Computed values

ZnMo$_{8}$O$_{10}$ (I4$_{1}$md) | Boltzmann equation in the hybrid HSE06 (remark: k-mesh untested; metallic, and in good metals electrons carry most of the heat; the lattice part leaves out scattering by electrons, so may be too high) | ratio of the best direction's lattice thermal conductivity to the worst's at 300 K by the Boltzmann equation in HSE06 1.02 | lattice thermal conductivity in its worst direction at 300 K by the Boltzmann equation in HSE06 12.61 W/(m K) | mean lattice thermal conductivity in HSE06 at 300 K 12.69 W/(m K)
Zn4OS3 (P-43m) | Boltzmann equation in the hybrid HSE06 | ratio of the best direction's lattice thermal conductivity to the worst's at 300 K by the Boltzmann equation in HSE06 1.00 | lattice thermal conductivity in its worst direction at 300 K by the Boltzmann equation in HSE06 21.01 W/(m K) | mean width of the phonons, as a share of their frequency, in HSE06 at 300 K 2.4 % | mean lattice thermal conductivity at 300 K by the Boltzmann equation in HSE06 21.01 W/(m K)